Computed values

Crystal; Space group; Method; Energy above the convex hull [meV/atom]; Cohesive energy (E_coh) [eV per atom]; Electronic density of states at the Fermi level N(EF) [per eV per atom]; γ_bare [mJ/(mol K²)]; ρ [g cm⁻³]; Heat of formation with spin-orbit effects included [eV per atom]
Pd5Ag2Bi2; C2/m; DFT (r2SCAN); 92; 3.54; 0.56; 11.97; 11.81; -0.080